Calculated properties

Formula & Symmetry & Theory & Result \\
\hline
full-Heusler Fe$_2$VSi & - & r2SCAN meta-GGA & magnetic moment 0.00 μB per formula unit \\
monoclinic Tl$_2$Mn$_2$VTe$_6$ & C2/m & r2SCAN+rVV10 & total spin moment 9.19 μB per formula unit \\